Calculated properties

Calculations on cubic ZrNbFe4 in F-43m, cubic with r2SCAN+SOC yield a total spin magnetisation (μ₀M_spin) of 1.03 T. Calculations on orthorhombic Ni2IrCu in Cmmm, orthorhombic with r2SCAN+SOC yield a total spin magnetisation (μ₀M_spin) of 0.32 T. With r2SCAN+SOC, we obtain for monoclinic Co3Pd4 in C2/m, monoclinic a total spin magnetisation (μ₀M_spin) of 0.92 T. With r2SCAN+SOC, we obtain for cubic Co3Si in Fm-3m, cubic a total spin magnetisation (μ₀M_spin) of 1.16 T. Calculations on rhombohedral K3MnSc3Te8 in R-3m, rhombohedral with r2SCAN+SOC yield a total spin magnetisation (μ₀M_spin) of 0.08 T. With r2SCAN+SOC, we obtain for orthorhombic Ni2RhB in Cmcm, orthorhombic a total spin magnetisation (μ₀M_spin) of 0.16 T. Calculations on orthorhombic MnPd14Pt in Amm2, orthorhombic with r2SCAN+SOC yield a total spin magnetisation (μ₀M_spin) of 0.48 T. Calculations on orthorhombic MgRhPd14 in Amm2, orthorhombic with r2SCAN+SOC yield a total spin magnetisation (μ₀M_spin) of 0.28 T. Calculations on FeNi3 in I4/mmm with r2SCAN+SOC yield a total spin magnetisation (μ₀M_spin) of 1.38 T. Experiment gives FeNi3 (Pm-3m) a saturation magnetisation of 1.265 T (300 K). With r2SCAN+SOC, we obtain for hexagonal Hf2CoAs2 in P63/mmc, hexagonal a total spin magnetisation (μ₀M_spin) of 0.12 T. Calculations on orthorhombic CrAsTe in Pca21, orthorhombic with r2SCAN+SOC yield a total spin magnetisation (μ₀M_spin) of 0.53 T. Calculations on Ni2Zn in P2/m with r2SCAN+SOC yield a total spin magnetisation (μ₀M_spin) of 0.22 T. Calculations on tetragonal Fe5B3 in I4/mcm, tetragonal with r2SCAN+SOC yield a total spin magnetisation (μ₀M_spin) of 1.86 T. With r2SCAN+SOC, we obtain for Fe2Pd5Pt in Pbam a total spin magnetisation (μ₀M_spin) of 0.92 T. Calculations on CoPtGe in P21/m with r2SCAN+SOC yield a total spin magnetisation (μ₀M_spin) of 0.40 T. With r2SCAN+SOC, we obtain for rhombohedral Sc3Ni8Ag in R3m, rhombohedral a total spin magnetisation (μ₀M_spin) of 0.07 T.